First-principles data

Task: estimate the DFT-r2SCAN result for ZrCo4Si2 (space group P42/mnm) (remark: metallic, and in good metals electrons carry most of the heat).
Answer: Pugh's ratio B/G 2.59, longitudinal wave speed cL 6.14 km s⁻¹, S-wave velocity VS 3.10 km s⁻¹, average acoustic velocity 3.48 km s⁻¹, Debye temperature 444 K and minimal lattice thermal conductivity (k_min) 1.3 W m-1 K-1

Task: estimate the DFT-r2SCAN result for Sr2Rh4GeAs3 (space group P-4m2) (remark: metallic, and in good metals electrons carry most of the heat).
Answer: Pugh's ratio B/G 2.70, longitudinal wave speed cL 4.78 km s⁻¹, S-wave velocity VS 2.38 km s⁻¹, average acoustic velocity 2.67 km s⁻¹, Debye temperature 300 K and minimal lattice thermal conductivity (k_min) 0.75 W m-1 K-1

Q: What does DFT-r2SCAN give for MnTi4Sb2 (space group I4/mcm) (remark: metallic, and in good metals electrons carry most of the heat)?
A: The Pugh's ratio B/G is 1.43, the longitudinal wave speed cL is 5.16 km s⁻¹, the S-wave velocity VS is 3.11 km s⁻¹, the average acoustic velocity is 3.43 km s⁻¹, the Debye temperature is 382 K and the minimal lattice thermal conductivity (k_min) is 0.89 W m-1 K-1.

Task: estimate the DFT-r2SCAN result for Zn3Cu2La3 (space group Cmcm) (remark: metallic, and in good metals electrons carry most of the heat).
Answer: Pugh's ratio B/G 3.22, longitudinal wave speed cL 3.27 km s⁻¹, S-wave velocity VS 1.53 km s⁻¹, average acoustic velocity 1.73 km s⁻¹, Debye temperature 183 K and minimal lattice thermal conductivity (k_min) 0.45 W m-1 K-1

Q: What does DFT-r2SCAN give for PdMnSb4 (space group P2/m) (remark: metallic, and in good metals electrons carry most of the heat)?
A: The Pugh's ratio B/G is 2.22, the longitudinal wave speed cL is 3.70 km s⁻¹, the S-wave velocity VS is 1.96 km s⁻¹, the average acoustic velocity is 2.20 km s⁻¹, the Debye temperature is 226 K and the minimal lattice thermal conductivity (k_min) is 0.51 W m-1 K-1.

Q: What does DFT-r2SCAN give for La3AgGa2 (space group P4/mmm) (remark: metallic, and in good metals electrons carry most of the heat)?
A: The Pugh's ratio B/G is 2.38, the longitudinal wave speed cL is 3.54 km s⁻¹, the S-wave velocity VS is 1.84 km s⁻¹, the average acoustic velocity is 2.06 km s⁻¹, the Debye temperature is 204 K and the minimal lattice thermal conductivity (k_min) is 0.44 W m-1 K-1.

Task: estimate the r²SCAN+rVV10 result for Ga2Ca2O2Se3 (space group P-3m1).
Answer: Pugh's ratio B/G 1.68, longitudinal wave speed cL 4.16 km s⁻¹, S-wave velocity VS 2.40 km s⁻¹, average acoustic velocity 2.66 km s⁻¹, Debye temperature 289 K and minimal lattice thermal conductivity (k_min) 0.66 W m-1 K-1

Q: What does DFT-r2SCAN give for Al3InAu4Ca2 (space group P-4m2) (remark: metallic, and in good metals electrons carry most of the heat)?
A: The Pugh's ratio B/G is 3.48, the longitudinal wave speed cL is 3.74 km s⁻¹, the S-wave velocity VS is 1.71 km s⁻¹, the average acoustic velocity is 1.92 km s⁻¹, the Debye temperature is 207 K and the minimal lattice thermal conductivity (k_min) is 0.52 W m-1 K-1.

Q: What does r²SCAN+rVV10 give for MnC10O2N8H8 (space group P-1)?
A: The Pugh's ratio B/G is 2.13, the longitudinal wave speed cL is 4.14 km s⁻¹, the S-wave velocity VS is 2.23 km s⁻¹, the average acoustic velocity is 2.48 km s⁻¹, the Debye temperature is 336 K and the minimal lattice thermal conductivity (k_min) is 0.99 W m-1 K-1.

Q: What does r²SCAN+rVV10 give for PdZr2Te4 (space group C2/m) (remark: metallic, and in good metals electrons carry most of the heat)?
A: The Pugh's ratio B/G is 2.01, the longitudinal wave speed cL is 3.76 km s⁻¹, the S-wave velocity VS is 2.06 km s⁻¹, the average acoustic velocity is 2.29 km s⁻¹, the Debye temperature is 230 K and the minimal lattice thermal conductivity (k_min) is 0.50 W m-1 K-1.

Task: estimate the DFT-r2SCAN result for Zn3Ag9Ba (space group C2/m) (remark: metallic, and in good metals electrons carry most of the heat).
Answer: Pugh's ratio B/G 3.55, longitudinal wave speed cL 3.45 km s⁻¹, S-wave velocity VS 1.56 km s⁻¹, average acoustic velocity 1.76 km s⁻¹, Debye temperature 197 K and minimal lattice thermal conductivity (k_min) 0.52 W m-1 K-1

Q: What does DFT-r2SCAN give for FeCrP (space group Pnma)?
A: The Pugh's ratio B/G is 1.26, the longitudinal wave speed cL is 7.49 km s⁻¹, the S-wave velocity VS is 4.65 km s⁻¹, the average acoustic velocity is 5.13 km s⁻¹, the Debye temperature is 677 K and the minimal lattice thermal conductivity (k_min) is 1.8 W m-1 K-1.